Computed values

CaLaSn [I4/mmm] was studied in r²SCAN (remark: metallic, and in good metals electrons carry most of the heat), where its bulk over shear modulus equals 1.44, its longitudinal sound speed equals 4.14 km/s, its transverse sound speed equals 2.49 km/s, its mean sound speed equals 2.75 km/s, its Debye temperature equals 255 K and its minimum lattice thermal conductivity equals 0.49 W/(m K).

high-pressure UO$_{3}$ was studied in r²SCAN, where its bulk over shear modulus equals 1.78, its longitudinal sound speed equals 4.18 km/s, its transverse sound speed equals 2.37 km/s, its mean sound speed equals 2.63 km/s, its Debye temperature equals 329 K and its minimum lattice thermal conductivity equals 0.88 W/(m K).

Ca2CoWO6 [P21/c] was studied in r2SCAN+U, where its bulk over shear modulus equals 2.17, its longitudinal sound speed equals 6.49 km/s, its transverse sound speed equals 3.47 km/s, its mean sound speed equals 3.87 km/s, its Debye temperature equals 509 K and its minimum lattice thermal conductivity equals 1.5 W/(m K).

Within r²SCAN, YBiRu$_{2}$O$_{7}$ [Imma] is found to have a bulk over shear modulus of 2.15, a longitudinal sound speed of 6.35 km/s, a transverse sound speed of 3.41 km/s, a mean sound speed of 3.80 km/s, a Debye temperature of 492 K and a minimum lattice thermal conductivity of 1.4 W/(m K).

Nd$_{2}$ZrSe$_{5}$ [Pnma] was studied in r²SCAN, where its bulk over shear modulus equals 1.95, its longitudinal sound speed equals 4.32 km/s, its transverse sound speed equals 2.38 km/s, its mean sound speed equals 2.65 km/s, its Debye temperature equals 271 K and its minimum lattice thermal conductivity equals 0.60 W/(m K).

C$_{8}$HCsN$_{4}$O$_{2}$ [P$\bar{1}$] was studied in r2SCAN+rVV10, where its bulk over shear modulus equals 3.09, its longitudinal sound speed equals 3.19 km/s, its transverse sound speed equals 1.52 km/s, its mean sound speed equals 1.71 km/s, its Debye temperature equals 210 K and its minimum lattice thermal conductivity equals 0.59 W/(m K).

Within r2SCAN+rVV10, Sr3Ag2As4 [C2/m] (remark: metallic, and in good metals electrons carry most of the heat) is found to have a bulk over shear modulus of 2.14, a longitudinal sound speed of 3.85 km/s, a transverse sound speed of 2.07 km/s, a mean sound speed of 2.31 km/s, a Debye temperature of 235 K and a minimum lattice thermal conductivity of 0.52 W/(m K).

La$_{7}$GdO$_{12}$ [I2$_{1}$2$_{1}$2$_{1}$] was studied in r²SCAN, where its bulk over shear modulus equals 2.76, its longitudinal sound speed equals 5.44 km/s, its transverse sound speed equals 2.69 km/s, its mean sound speed equals 3.02 km/s, its Debye temperature equals 342 K and its minimum lattice thermal conductivity equals 0.87 W/(m K).

Within r²SCAN, Sc$_{2}$Al [P6$_{3}$/mmc] (remark: metallic, and in good metals electrons carry most of the heat) is found to have a bulk over shear modulus of 1.43, a longitudinal sound speed of 6.84 km/s, a transverse sound speed of 4.12 km/s, a mean sound speed of 4.55 km/s, a Debye temperature of 489 K and a minimum lattice thermal conductivity of 1.1 W/(m K).

Mg2HfPd3 [P4/mmm] was studied in r²SCAN (remark: metallic, and in good metals electrons carry most of the heat), where its bulk over shear modulus equals 2.93, its longitudinal sound speed equals 4.20 km/s, its transverse sound speed equals 2.03 km/s, its mean sound speed equals 2.28 km/s, its Debye temperature equals 265 K and its minimum lattice thermal conductivity equals 0.70 W/(m K).

TiNbSi [P$\bar{6}$2m] was studied in r²SCAN (remark: metallic, and in good metals electrons carry most of the heat), where its bulk over shear modulus equals 1.83, its longitudinal sound speed equals 7.22 km/s, its transverse sound speed equals 4.06 km/s, its mean sound speed equals 4.51 km/s, its Debye temperature equals 535 K and its minimum lattice thermal conductivity equals 1.4 W/(m K).

Within r²SCAN, HfAu$_{5}$ [C2/m] (remark: metallic, and in good metals electrons carry most of the heat) is found to have a bulk over shear modulus of 4.75, a longitudinal sound speed of 3.26 km/s, a transverse sound speed of 1.32 km/s, a mean sound speed of 1.50 km/s, a Debye temperature of 170 K and a minimum lattice thermal conductivity of 0.48 W/(m K).

weberite-type Ag$_{2}$ZnFeF$_{7}$ was studied in r2SCAN+U, where its bulk over shear modulus equals 3.00, its longitudinal sound speed equals 4.73 km/s, its transverse sound speed equals 2.27 km/s, its mean sound speed equals 2.56 km/s, its Debye temperature equals 321 K and its minimum lattice thermal conductivity equals 0.92 W/(m K).

Cr$_{2}$Ni$_{3}$Pt$_{3}$ [Pmmm] was studied in r²SCAN (remark: metallic, and in good metals electrons carry most of the heat), where its bulk over shear modulus equals 2.06, its longitudinal sound speed equals 4.90 km/s, its transverse sound speed equals 2.66 km/s, its mean sound speed equals 2.96 km/s, its Debye temperature equals 374 K and its minimum lattice thermal conductivity equals 1.0 W/(m K).

Within r2SCAN+rVV10, SrCaMgBi$_{2}$ [Cmc2$_{1}$] is found to have a bulk over shear modulus of 1.46, a longitudinal sound speed of 3.39 km/s, a transverse sound speed of 2.03 km/s, a mean sound speed of 2.24 km/s, a Debye temperature of 209 K and a minimum lattice thermal conductivity of 0.41 W/(m K).

Within r²SCAN, Ge$_{3}$Si$_{2}$O(PO$_{4}$)$_{6}$ [P$\bar{3}$1c] is found to have a bulk over shear modulus of 1.35, a longitudinal sound speed of 7.15 km/s, a transverse sound speed of 4.37 km/s, a mean sound speed of 4.83 km/s, a Debye temperature of 617 K and a minimum lattice thermal conductivity of 1.6 W/(m K).

CrSbTe [P2$_{1}$3] was studied in r²SCAN, where its bulk over shear modulus equals 1.42, its longitudinal sound speed equals 4.33 km/s, its transverse sound speed equals 2.61 km/s, its mean sound speed equals 2.89 km/s, its Debye temperature equals 295 K and its minimum lattice thermal conductivity equals 0.63 W/(m K).

Sc2AuZn3 [Pmm2] was studied in r²SCAN (remark: metallic, and in good metals electrons carry most of the heat), where its bulk over shear modulus equals 1.83, its longitudinal sound speed equals 4.64 km/s, its transverse sound speed equals 2.61 km/s, its mean sound speed equals 2.91 km/s, its Debye temperature equals 333 K and its minimum lattice thermal conductivity equals 0.81 W/(m K).

PdRe2O8 [P-3] was studied in r2SCAN+rVV10, where its bulk over shear modulus equals 1.61, its longitudinal sound speed equals 2.55 km/s, its transverse sound speed equals 1.49 km/s, its mean sound speed equals 1.65 km/s, its Debye temperature equals 195 K and its minimum lattice thermal conductivity equals 0.49 W/(m K).

NaLi$_{2}$TaSe$_{4}$ [P$\bar{4}$2m] was studied in r2SCAN+rVV10, where its bulk over shear modulus equals 2.76, its longitudinal sound speed equals 2.11 km/s, its transverse sound speed equals 1.04 km/s, its mean sound speed equals 1.17 km/s, its Debye temperature equals 108 K and its minimum lattice thermal conductivity equals 0.22 W/(m K).

Within r²SCAN, CdSnP$_{14}$ [Pnma] is found to have a bulk over shear modulus of 1.54, a longitudinal sound speed of 3.98 km/s, a transverse sound speed of 2.35 km/s, a mean sound speed of 2.60 km/s, a Debye temperature of 274 K and a minimum lattice thermal conductivity of 0.60 W/(m K).

CaAuAl$_{2}$ [Cmcm] was studied in r²SCAN (remark: metallic, and in good metals electrons carry most of the heat), where its bulk over shear modulus equals 1.54, its longitudinal sound speed equals 4.70 km/s, its transverse sound speed equals 2.77 km/s, its mean sound speed equals 3.07 km/s, its Debye temperature equals 337 K and its minimum lattice thermal conductivity equals 0.77 W/(m K).

Within r2SCAN+U, MgCo$_{2}$F$_{6}$ [R3] is found to have a bulk over shear modulus of 2.19, a longitudinal sound speed of 5.39 km/s, a transverse sound speed of 2.87 km/s, a mean sound speed of 3.21 km/s, a Debye temperature of 415 K and a minimum lattice thermal conductivity of 1.2 W/(m K).

ScRuAl$_{3}$ [Pm$\bar{3}$m] was studied in r²SCAN (remark: metallic, and in good metals electrons carry most of the heat), where its bulk over shear modulus equals 1.63, its longitudinal sound speed equals 7.13 km/s, its transverse sound speed equals 4.14 km/s, its mean sound speed equals 4.59 km/s, its Debye temperature equals 541 K and its minimum lattice thermal conductivity equals 1.3 W/(m K).